First-principles data

crystal & space group & theory & calculated bandgap [eV] & observed \\
\hline
Lu$_5$Se$_4$O & I4/mmm, #139 & r2SCAN+D3(BJ) & 0.00 & - \\
zinc iodide (ZnI$_2$) & P$\bar{3}$m1, #164 & HSE06+D3 & 2.93 & ZnI2 (I41/acd): band gap = 4.75 eV \\